DFT results

Crystal, Space group, Functional, Result
SrIr2GeAs, "I4mm, No. 107", DFT (r2SCAN), bare conduction-electron plasma energy Ep 3.64 eV; unscreened plasma energy (minimum over polarisation directions) 3.56 eV; energy of the lowest plasmon mode 15.68 eV; solar absorptance of an opaque sample 52 %; T_lum (film thickness 10 nm) 31 %; hyperbolic spectral bandwidth Δ(ħω) 0.00 eV
Sr3Au8Al3, "C2/m, No. 12", DFT (r2SCAN), bare conduction-electron plasma energy Ep 3.94 eV; unscreened plasma energy (minimum over polarisation directions) 3.20 eV; energy of the lowest plasmon mode 11.47 eV; negative of the ratio of the real to the imaginary part of the permittivity at 633 nm 0.73; solar absorptance of an opaque sample 33 %; T_lum (film thickness 10 nm) 33 %
ScNi4Bi, "F-43m, No. 216", DFT (r2SCAN), bare conduction-electron plasma energy Ep 2.30 eV; energy of the lowest plasmon mode 14.31 eV; negative of the ratio of the real to the imaginary part of the permittivity at 633 nm 0.11; solar absorptance of an opaque sample 37 %; T_lum (film thickness 10 nm) 14 %; average interband ε₂ between 800 and 2500 nm 47
VMnNi2, "P4/mmm, No. 123", DFT (r2SCAN), bare conduction-electron plasma energy Ep 3.66 eV; unscreened plasma energy (minimum over polarisation directions) 3.60 eV; energy of the lowest plasmon mode 13.03 eV; solar absorptance of an opaque sample 39 %; T_lum (film thickness 10 nm) 10 %; hyperbolic spectral bandwidth Δ(ħω) 0.00 eV
Mg2Ga, "P-62m, No. 189", DFT (r2SCAN), bare conduction-electron plasma energy Ep 5.46 eV; unscreened plasma energy (minimum over polarisation directions) 3.89 eV; energy of the lowest plasmon mode 12.67 eV; negative of the ratio of the real to the imaginary part of the permittivity at 633 nm 0.42; solar absorptance of an opaque sample 27 %; T_lum (film thickness 10 nm) 9 %
Ti2MoNi, "P4/mmm, No. 123", DFT (r2SCAN), bare conduction-electron plasma energy Ep 4.97 eV; unscreened plasma energy (minimum over polarisation directions) 4.33 eV; energy of the lowest plasmon mode 15.51 eV; solar absorptance of an opaque sample 37 %; T_lum (film thickness 10 nm) 12 %; hyperbolic spectral bandwidth Δ(ħω) 0.00 eV
Zn7Al, "I4/mmm, No. 139", DFT (r2SCAN), bare conduction-electron plasma energy Ep 11.30 eV; unscreened plasma energy (minimum over polarisation directions) 10.97 eV; energy of the lowest plasmon mode 12.63 eV; negative of the ratio of the real to the imaginary part of the permittivity at 633 nm 7.8; solar absorptance of an opaque sample 8 %; T_lum (film thickness 10 nm) 27 %
NbPdCu4, F-43m, DFT (r2SCAN), bare conduction-electron plasma energy Ep 3.78 eV; energy of the lowest plasmon mode 9.18 eV; solar absorptance of an opaque sample 40 %; T_lum (film thickness 10 nm) 20 %; average interband ε₂ between 800 and 2500 nm 47
W8Mn, "I4/mmm, No. 139", DFT (r2SCAN), bare conduction-electron plasma energy Ep 5.24 eV; unscreened plasma energy (minimum over polarisation directions) 5.16 eV; energy of the lowest plasmon mode 16.11 eV; negative of the ratio of the real to the imaginary part of the permittivity at 633 nm 0.06; solar absorptance of an opaque sample 37 %; T_lum (film thickness 10 nm) 20 %
WCrCo2, "P4/mmm, No. 123", DFT (r2SCAN), bare conduction-electron plasma energy Ep 4.93 eV; unscreened plasma energy (minimum over polarisation directions) 4.69 eV; energy of the lowest plasmon mode 16.93 eV; solar absorptance of an opaque sample 35 %; T_lum (film thickness 10 nm) 10 %; hyperbolic spectral bandwidth Δ(ħω) 0.00 eV
Ba2AuSn2, "C2/m, No. 12", DFT (r2SCAN), bare conduction-electron plasma energy Ep 1.97 eV; unscreened plasma energy (minimum over polarisation directions) 1.29 eV; energy of the lowest plasmon mode 10.16 eV; solar absorptance of an opaque sample 56 %; T_lum (film thickness 10 nm) 30 %; hyperbolic spectral bandwidth Δ(ħω) 0.02 eV
In3Sn, P4/mmm, DFT (r2SCAN), bare conduction-electron plasma energy Ep 9.89 eV; unscreened plasma energy (minimum over polarisation directions) 9.61 eV; energy of the lowest plasmon mode 11.71 eV; negative of the ratio of the real to the imaginary part of the permittivity at 633 nm 2.0; solar absorptance of an opaque sample 11 %; T_lum (film thickness 10 nm) 13 %
La2YIn, "I4/mmm, No. 139", DFT (r2SCAN), bare conduction-electron plasma energy Ep 3.71 eV; unscreened plasma energy (minimum over polarisation directions) 3.40 eV; energy of the lowest plasmon mode 11.35 eV; negative of the ratio of the real to the imaginary part of the permittivity at 633 nm 0.28; solar absorptance of an opaque sample 36 %; T_lum (film thickness 10 nm) 21 %
Sr2RhZn4Ga3, "P-4m2, No. 115", DFT (r2SCAN), bare conduction-electron plasma energy Ep 4.67 eV; unscreened plasma energy (minimum over polarisation directions) 2.38 eV; energy of the lowest plasmon mode 12.37 eV; negative of the ratio of the real to the imaginary part of the permittivity at 633 nm 0.38; solar absorptance of an opaque sample 35 %; T_lum (film thickness 10 nm) 26 %
La2Au3ZnSn4, P-4m2, DFT (r2SCAN), bare conduction-electron plasma energy Ep 3.82 eV; unscreened plasma energy (minimum over polarisation directions) 1.91 eV; energy of the lowest plasmon mode 12.28 eV; solar absorptance of an opaque sample 41 %; T_lum (film thickness 10 nm) 19 %; hyperbolic spectral bandwidth Δ(ħω) 0.00 eV
Mn2GaB2, Cmmm, DFT (r2SCAN), bare conduction-electron plasma energy Ep 3.95 eV; unscreened plasma energy (minimum over polarisation directions) 3.83 eV; energy of the lowest plasmon mode 21.28 eV; solar absorptance of an opaque sample 48 %; T_lum (film thickness 10 nm) 27 %; hyperbolic spectral bandwidth Δ(ħω) 0.00 eV